Simulation summary

| formula | symmetry | functional | remark | result |
|---|---|---|---|---|
| K7Na7Ta2Nb12O28 | P-3 | r²SCAN+rVV10 | - | mass density 6.02 g/cc; decomposition energy ΔEd (compound minus competing phases) 27 meV/atom; cohesive energy of the solid 5.87 eV per atom |
| melt-quenched amorphous GaZnMgSnOx (Ga:Zn:Mg:Sn = 55:17:15:13) | - | r²SCAN+rVV10 | a learned potential made the glass | ρ 5.213 g/cc; E-modulus 109 GPa; mean number of nearest neighbours around a cation 4.68; average bond length 1.953 angstrom; formation energy per atom -2.02 eV per atom |
| a-Fe–Co–Nb–B (74 at.% Fe, 7 at.% Co, 6 at.% Nb and 13 at.% B) | - | r2SCAN meta-GGA | a learned potential made the glass | ρ 7.66 g/cc |
| tetragonal AlInHgTe₄ | #82 | r2SCAN meta-GGA | - | mass density 5.795 g/cc; average nearest-neighbor distance 2.695 angstrom; lattice parameter a 6.374 angstrom; length of lattice vector c 12.03 angstrom; ⟨dNN⟩ (Hg site, 4-fold coordination) 2.852 angstrom |
| orthorhombic AlPdMg | #62 | r²SCAN+rVV10 | - | mass density 5.30 g/cc; decomposition energy ΔEd (compound minus competing phases) 25 meV/atom; cohesive energy of the solid 3.96 eV per atom; Fermi-level density of states 0.31 per eV per atom |
| rhombohedral BeHg₃STe₃ | #160 | GGA-PBEsol | - | mass density 7.333 g/cc; average nearest-neighbor distance 2.572 angstrom; lattice parameter a 4.329 angstrom; length of lattice vector c 42.93 angstrom; ⟨dNN⟩ (Be site, 4-fold coordination) 2.541 angstrom |
| orthorhombic HfGe₃ | #63 | r2SCAN meta-GGA | - | mass density 8.46 g/cc; decomposition energy ΔEd (compound minus competing phases) 153 meV/atom; cohesive energy of the solid 4.71 eV per atom; Fermi-level density of states 0.33 per eV per atom |
| a-Ni–Co–Si (56 at.% Ni, 29 at.% Co and 15 at.% Si) | - | r2SCAN meta-GGA | a learned potential made the glass; some cells are partly ordered | ρ 8.25 g/cc |